Simulation summary

- Zn3Ir2Ca (P6/mmm): r²SCAN states at the Fermi level 0.53 per eV per atom
- Al3PtSc2 (P63/mmc): r²SCAN states at the Fermi level 0.62 per eV per atom